First-principles data

We ran r2SCAN meta-GGA on Ba2PdGe [Amm2] and found that its absorptive part ε2 of the interband dielectric function averaged from 800 to 2500 nm is 14.

We ran r2SCAN meta-GGA on orthorhombic Ba2Sn3Sb [Fmmm] and found that its absorptive part ε2 of the interband dielectric function averaged from 800 to 2500 nm is 26.

We ran r2SCAN+rVV10 on Ba2CaPt4Bi3 [P-4m2] and found that its absorptive part ε2 of the interband dielectric function averaged from 800 to 2500 nm is 25.

We ran r2SCAN meta-GGA on orthorhombic NiRhCu6 [Amm2] and found that its absorptive part ε2 of the interband dielectric function averaged from 800 to 2500 nm is 53.